{"formula": "Nd3RuO7", "sg": "Amm2, No. 38", "xc": "r²SCAN", "unit cell volume [Å³]": 616.0, "number of formula units Z": 4}
{"formula": "2H-VTe2", "xc": "r2SCAN+rVV10", "conventional cell volume [Å³]": 157.1, "number of formula units Z": 2, "volume per atom [Å³]": 26.18}
{"formula": "ScIr4In4", "sg": "R-3m", "xc": "r²SCAN", "volume of the conventional unit cell (hexagonal axes, 54 atoms) [Å³]": 982.8}
{"formula": "SrGd2Se4", "sg": "I-42d, No. 122", "xc": "PBE+U", "cell volume V [Å³]": 721.0, "number of formula units Z": 4}
{"formula": "Fe2Pt3Co2", "sg": "C2/m", "xc": "MACE-MPA-0 (machine-learned potential)", "unit cell volume (Z = 2) [Å³]": 189.3, "volume per atom [Å³]": 13.52}
{"formula": "Ti2CN", "sg": "P4/mmm, No. 123", "xc": "PBE", "volume of the conventional unit cell [Å³]": 39.44, "number of atoms in the cell": 4}
{"formula": "C14 Laves phase TiFe2", "sg": "P6_3/mmc, No. 194", "xc": "MACE-MPA-0 (machine-learned potential)", "volume of the unit cell (Z = 4) [Å³]": 154.8}
{"formula": "AlTaO4", "sg": "I4_1md, No. 109", "xc": "HSE06", "conventional cell volume (Z = 4) [Å³]": 247.0, "volume per atom [Å³]": 10.29}
{"formula": "Pd2As", "sg": "P-62m", "xc": "r²SCAN", "unit cell volume [Å³]": 140.8, "number of formula units Z": 3}
{"formula": "Ag", "sg": "Im-3m", "xc": "PET-OMAD-S (machine-learned potential)", "unit-cell volume [Å³]": 33.43, "number of atoms in the cell": 2}
{"formula": "atokite (Pd3Sn)", "xc": "HSE06", "unit-cell volume (Z = 1) [Å³]": 64.26}
{"formula": "In3GaSb4", "sg": "Amm2, No. 38", "xc": "PBEsol", "unit-cell volume [Å³]": 530.0, "number of formula units Z": 2}
{"formula": "Cu", "sg": "Fm-3m, No. 225", "xc": "r²SCAN", "volume of the conventional unit cell [Å³]": 46.21, "number of atoms in the cell": 4}
{"formula": "Zr2TiSn2Se10", "sg": "P3m1, No. 156", "xc": "PET-MAD-S 1.6+D3(BJ) (machine-learned potential)", "volume of the unit cell (Z = 1) [Å³]": 375.3, "volume per atom [Å³]": 25.02}
{"formula": "TaNbCN", "sg": "R-3m, No. 166", "xc": "PET-OMAD-S (machine-learned potential)", "conventional cell volume (hexagonal axes, 24 atoms) [Å³]": 259.2}
{"formula": "GaAlBP3", "sg": "P3m1, No. 156", "xc": "PET-OMAD-S (machine-learned potential)", "volume of the unit cell (6 atoms) [Å³]": 103.4, "volume per atom [Å³]": 17.24}
{"formula": "Y3In2AlGa2N8", "sg": "Cm", "xc": "PBEsol", "conventional cell volume (32 atoms) [Å³]": 385.5}
{"formula": "AgRh3NiPt4", "sg": "Fmm2", "xc": "r²SCAN", "unit cell volume (36 atoms) [Å³]": 526.7}
{"formula": "KBiZr2O6", "sg": "Fm-3m, No. 225", "xc": "LDA", "cell volume V [Å³]": 548.2, "number of formula units Z": 4}
{"formula": "HfNi2Si2", "sg": "I4/mmm, No. 139", "xc": "PET-OMat-S (machine-learned potential)", "unit cell volume (10 atoms) [Å³]": 135.3}
{"formula": "YIr5Si2", "sg": "Immm", "xc": "r²SCAN", "volume of the unit cell (Z = 2) [Å³]": 251.8}
{"formula": "ordered Mg0.25Cd0.25Zn0.5O", "sg": "I-4m2, No. 119", "xc": "MACE-MPA-0 (machine-learned potential)", "unit cell volume (16 atoms) [Å³]": 176.6, "volume per atom [Å³]": 11.04}
{"formula": "MgAl2Si10O24", "sg": "P1", "xc": "PBEsol", "volume of the unit cell (Z = 1) [Å³]": 676.4}
{"formula": "NdGaO3", "sg": "Pnma, No. 62", "xc": "MS2", "unit cell volume (Z = 4) [Å³]": 230.6, "volume per atom [Å³]": 11.53}
{"formula": "LiCd3Ta2Pd18", "sg": "I4mm", "xc": "PET-OMAD-S (machine-learned potential)", "cell volume V (Z = 2) [Å³]": 724.6}
{"formula": "HfSc2N3", "sg": "Immm", "xc": "PBEsol", "cell volume [Å³]": 134.3, "number of atoms in the cell": 12, "volume per atom [Å³]": 11.19}
{"formula": "brucite Mg(OH)2", "sg": "P-3m1, No. 164", "xc": "r²SCAN", "cell volume (5 atoms) [Å³]": 40.05}
{"formula": "Ag3NbSe4", "sg": "P-43m, No. 215", "xc": "PBE+D3(BJ)-ATM", "unit cell volume [Å³]": 226.9, "number of atoms in the cell": 8, "volume per atom [Å³]": 28.36}
{"formula": "Y2AlGe2Si", "sg": "Pnma, No. 62", "xc": "r²SCAN", "unit-cell volume (24 atoms) [Å³]": 500.2}
{"formula": "Sc2Sb2Se3Te3", "sg": "R3m, No. 160", "xc": "PBE+D3(BJ)", "conventional cell volume (hexagonal axes) [Å³]": 807.8, "number of formula units Z": 3}
{"formula": "KMg4PAs2", "sg": "P4/mmm, No. 123", "xc": "r²SCAN", "volume of the unit cell (8 atoms) [Å³]": 197.3}
{"formula": "CsRb2ReO4", "sg": "I-4, No. 82", "xc": "MACE-MPA-0+D3(BJ) (machine-learned potential)", "conventional cell volume [Å³]": 352.3, "number of atoms in the cell": 16}